Formula  System  Theory  Remark  Only thermodynamically stable charge state [e]
beta-gallium(III) oxide  Cl-Sn pair (ClO–SnGa)  hybrid DFT (HSE06)  shallow levels aren't counted  2
ZB gallium(III) arsenide  Se-Se pair (SeAs–SeAs)  hybrid DFT (HSE06)  shallow levels aren't counted  2